Calculated properties

EuCuO2 [R-3m]
functional: r2SCAN+U
interband ε2 (3 eV): 0.04
interband ε2 (5 eV): 2.2

YRh2Zn4 [P42/mnm]
functional: r2SCAN meta-GGA
interband ε2 (3 eV): 12
interband ε2 (5 eV): 5.4

orthorhombic Sr₂RhPdBi₄ [#38]
functional: r2SCAN+rVV10
interband ε2 (0.5 eV): 59
interband ε2 (0.75 eV): 45
interband ε2 (1 eV): 35
interband ε2 (1.25 eV): 28
interband ε2 (1.5 eV): 19
interband ε2 (2 eV): 13

tetragonal Ca₂Au₄Ga₃Sn [#115]
functional: r2SCAN meta-GGA
interband ε2 (3 eV): 7.8
interband ε2 (5 eV): 6.2

orthorhombic Sr₅Zn₆ [#65]
functional: r2SCAN meta-GGA
interband ε2 (3 eV): 3.6
interband ε2 (5 eV): 3.0

tetragonal Sc₃Mg₂Zr [#123]
functional: r2SCAN meta-GGA
interband ε2 (3 eV): 10
interband ε2 (5 eV): 5.3

tetragonal La₄ScZn₅ [#123]
functional: r2SCAN meta-GGA
interband ε2 (0.5 eV): 75
interband ε2 (0.75 eV): 47
interband ε2 (1 eV): 34
interband ε2 (1.25 eV): 34
interband ε2 (1.5 eV): 29
interband ε2 (2 eV): 19

hexagonal TiNiB₄ [#191]
functional: r2SCAN meta-GGA
interband ε2 (3 eV): 12
interband ε2 (5 eV): 9.0

NdPt3 [Pm-3m]
functional: r2SCAN meta-GGA
interband ε2 (0.5 eV): 14
interband ε2 (0.75 eV): 13
interband ε2 (1 eV): 8.4
interband ε2 (1.25 eV): 5.6
interband ε2 (1.5 eV): 11
interband ε2 (2 eV): 22

Ba3Fe2AlO9 [P-3m1]
functional: r2SCAN+U
interband ε2 (0.5 eV): 10
interband ε2 (0.75 eV): 8.3
interband ε2 (1 eV): 8.2
interband ε2 (1.25 eV): 11
interband ε2 (1.5 eV): 8.1
interband ε2 (2 eV): 3.4

CaZrSb2 [R3m]
functional: r2SCAN+rVV10
interband ε2 (0.5 eV): 9.1
interband ε2 (0.75 eV): 11
interband ε2 (1 eV): 25
interband ε2 (1.25 eV): 22
interband ε2 (1.5 eV): 12
interband ε2 (2 eV): 7.4

Sr3Ge3Si [C2/m]
functional: r2SCAN meta-GGA
interband ε2 (3 eV): 15
interband ε2 (5 eV): 6.9

monoclinic ordered RhSn₀.₂₅Si₀.₇₅ [#6]
functional: r2SCAN meta-GGA
interband ε2 (0.5 eV): 23
interband ε2 (0.75 eV): 11
interband ε2 (1 eV): 7.7
interband ε2 (1.25 eV): 9.5
interband ε2 (1.5 eV): 10
interband ε2 (2 eV): 18

Ni10GeB3 [Fm-3m]
functional: r2SCAN meta-GGA
interband ε2 (0.5 eV): 86
interband ε2 (0.75 eV): 65
interband ε2 (1 eV): 59
interband ε2 (1.25 eV): 38
interband ε2 (1.5 eV): 24
interband ε2 (2 eV): 22

rhombohedral Mg₃Pd₂Ga₇ [#166]
functional: r2SCAN meta-GGA
interband ε2 (3 eV): 12
interband ε2 (5 eV): 4.9

BaSrPdO4 [I4mm]
functional: r2SCAN meta-GGA
interband ε2 (3 eV): 5.2
interband ε2 (5 eV): 2.0

hexagonal Mg₂PdSi [#194]
functional: r2SCAN meta-GGA
interband ε2 (0.5 eV): 19
interband ε2 (0.75 eV): 10
interband ε2 (1 eV): 7.1
interband ε2 (1.25 eV): 9.1
interband ε2 (1.5 eV): 13
interband ε2 (2 eV): 20

La3Zn8Ga3 [C2/m]
functional: r2SCAN meta-GGA
interband ε2 (3 eV): 12
interband ε2 (5 eV): 7.8

tetragonal tin antimonide [#107]
functional: r2SCAN+rVV10
interband ε2 (3 eV): 18
interband ε2 (5 eV): 7.2

orthorhombic LiAm₂O₃ [#71]
functional: r2SCAN meta-GGA
interband ε2 (0.5 eV): 16
interband ε2 (0.75 eV): 11
interband ε2 (1 eV): 8.1
interband ε2 (1.25 eV): 8.4
interband ε2 (1.5 eV): 5.2
interband ε2 (2 eV): 3.8

CaSc4S6 [Cmcm]
functional: r2SCAN meta-GGA
interband ε2 (3 eV): 3.6
interband ε2 (5 eV): 6.7

orthorhombic Y₅HfIr₆ [#65]
functional: r2SCAN meta-GGA
interband ε2 (3 eV): 8.4
interband ε2 (5 eV): 13

orthorhombic La₃Ir₂Ga₉ [#71]
functional: r2SCAN meta-GGA
interband ε2 (0.5 eV): 65
interband ε2 (0.75 eV): 44
interband ε2 (1 eV): 35
interband ε2 (1.25 eV): 33
interband ε2 (1.5 eV): 31
interband ε2 (2 eV): 24

orthorhombic Zr₃IrN [#63]
functional: r2SCAN meta-GGA
interband ε2 (3 eV): 10
interband ε2 (5 eV): 10

trigonal Pd₂Pt₃Ag [#164]
functional: r2SCAN meta-GGA
interband ε2 (0.5 eV): 128
interband ε2 (0.75 eV): 72
interband ε2 (1 eV): 40
interband ε2 (1.25 eV): 31
interband ε2 (1.5 eV): 27
interband ε2 (2 eV): 17

tetragonal Sr₂Cu₃InGa₄ [#115]
functional: r2SCAN meta-GGA
interband ε2 (0.5 eV): 87
interband ε2 (0.75 eV): 40
interband ε2 (1 eV): 27
interband ε2 (1.25 eV): 19
interband ε2 (1.5 eV): 19
interband ε2 (2 eV): 14

hexagonal Hf₃N [#182]
functional: r2SCAN meta-GGA
interband ε2 (3 eV): 14
interband ε2 (5 eV): 6.4

orthorhombic VFeNiRu [#47]
functional: r2SCAN meta-GGA
interband ε2 (3 eV): 24
interband ε2 (5 eV): 7.1

hexagonal Y₃Rh₂In₃ [#189]
functional: r2SCAN meta-GGA
interband ε2 (3 eV): 12
interband ε2 (5 eV): 6.5

tetragonal BaScPt₂Al [#119]
functional: r2SCAN meta-GGA
interband ε2 (0.5 eV): 67
interband ε2 (0.75 eV): 28
interband ε2 (1 eV): 25
interband ε2 (1.25 eV): 23
interband ε2 (1.5 eV): 17
interband ε2 (2 eV): 16

tetragonal Sc₃Pd₁₂Cu [#123]
functional: r2SCAN meta-GGA
interband ε2 (3 eV): 13
interband ε2 (5 eV): 7.0

monoclinic La₄CSe₂S [#10]
functional: r2SCAN+rVV10
interband ε2 (0.5 eV): 38
interband ε2 (0.75 eV): 13
interband ε2 (1 eV): 8.9
interband ε2 (1.25 eV): 4.9
interband ε2 (1.5 eV): 4.3
interband ε2 (2 eV): 3.8